{"compound": "Mo5As4", "space_group": "I4/m, No. 87", "method": "r²SCAN+rVV10", "adhesion energy per unit area on Zn(0001) calculated with r2SCAN+rVV10 [J/m²]": 1.35, "Zn(0001) interface energy σ_int from r2SCAN+rVV10 [J/m²]": 0.55, "wetting ratio W_ad/2γ with Zn(0001) (r²SCAN+rVV10)": 1.134}